Simulation summary

crystal, space group, method, harmonic heat capacity at 298 K by a learned potential [J/(mol K)]
W₂LaN₃, "P4/mmm, no. 123", "PET-MAD, harmonic, at constant volume, on a structure that the potential relaxed and DFT didn't", 122.4